{"formula": "RhGa₅", "sg": "Cmcm, #63", "xc": "r²SCAN", "electrons per atom (filled shells, Rh 4d)": 8.4, "band centre from the Fermi level (filled shells, Rh 4d) [eV]": -3.12, "electrons per atom (filled shells, Ga 4s)": 1.1, "band centre from the Fermi level (filled shells, Ga 4s) [eV]": -6.33, "electrons per atom (filled shells, Ga 4p)": 1.9, "band centre from the Fermi level (filled shells, Ga 4p) [eV]": -4.02}
{"formula": "Rb₄BeAs₂", "sg": "R3̄m, #166", "xc": "r²SCAN", "hole mass (harmonic mean over directions) [m_e]": 1.935}
{"formula": "K2NiAs2", "sg": "Cmcm", "xc": "r2SCAN+rVV10", "energy above hull [meV/atom]": 0.0, "cohesive energy [eV/atom]": 3.10, "density [g/cm³]": 3.71}
{"formula": "Ga4As3P", "sg": "P-43m", "case": "at 600 K", "xc": "r²SCAN", "frequency below which heat is carried (50%) [cm-1]": 52, "frequency below which heat is carried (90%) [cm-1]": 116}
{"formula": "C₁₀H₁₁BrN₄", "sg": "P1̄, #2", "xc": "r2SCAN+rVV10", "electrons per atom (filled shells, Br 4p)": 5.1, "band centre from the valence band top (filled shells, Br 4p) [eV]": -1.72}
{"formula": "Cs₃H₂F", "sg": "Immm, #71", "case": "ε_biax = +1.5% in the (001) plane, all other strains zero", "xc": "PBEsol", "lowest optical phonon at the zone centre (negative if imaginary) [cm⁻¹]": 36.72, "mean electronic relative permittivity": 2.938, "long-wavelength refractive index (mean over directions)": 1.714}
{"formula": "rhombohedral LaAlO₃ (101̄4) deposited on CuInS₂ (110)", "xc": "r2SCAN+rVV10 with HSE06 band edges", "valence offset (film less substrate) [eV]": -2.51, "conduction offset (film less substrate) [eV]": 1.54}
{"formula": "Gd₁₀S₁₉", "sg": "P4₂/n, #86", "xc": "r²SCAN", "mean Bader charge (Gd) [e]": 1.93, "mean Bader charge (S) [e]": -1.01}
{"formula": "Pb4GeTe5", "sg": "R-3m", "xc": "r2SCAN0", "computed smallest direct gap [eV]": 1.729}
{"formula": "Sc₂Sn₅", "sg": "Pmmn, #59", "xc": "r²SCAN", "bulk modulus [GPa]": 67}
{"formula": "RhAg₂Zn₅", "sg": "I4/mmm, #139", "xc": "r²SCAN", "wavelength (dip in reflectance) [nm]": 410, "reflectance (dip in reflectance) [%]": 48}
{"formula": "ordered HfSe₁.₅S₀.₅", "sg": "P3̄m1, #164", "xc": "HSE06 + spin-orbit coupling", "undoped Seebeck coefficient (a, 600 K) [μV/K]": 121, "undoped Seebeck coefficient (a, 900 K) [μV/K]": 22, "undoped Seebeck coefficient (c, 600 K) [μV/K]": 487, "undoped Seebeck coefficient (c, 900 K) [μV/K]": 473}
{"formula": "Mg₂InSbN₄(010) surface", "sg": "Pmn2₁, #31", "xc": "r2SCAN+rVV10", "surface ionization energy [eV]": 5.2}
{"formula": "ErCuPb", "sg": "P6₃mc, #186", "xc": "r²SCAN", "plasma frequency [eV]": 2.13, "rms Fermi velocity [×10⁵ m/s]": 5.68, "resistivity times mean free path [×10⁻¹⁶ Ω m²]": 67.7, "lowest plasma frequency [eV]": 1.44, "highest plasma frequency [eV]": 2.40, "resistivity times mean free path along best axis [×10⁻¹⁶ Ω m²]": 55.2}
{"formula": "CsW₃Br₃Cl₄", "sg": "P3̄1c, #163", "xc": "r2SCAN+U+rVV10", "mean Bader basin volume (Cs) [Å³]": 39.3, "mean Bader basin volume (W) [Å³]": 13.9, "mean Bader basin volume (Br) [Å³]": 39.3, "mean Bader basin volume (Cl) [Å³]": 27.1}
{"formula": "TiHfGaAl", "sg": "Pmmm", "xc": "r²SCAN", "volume [Å³ per atom]": 17}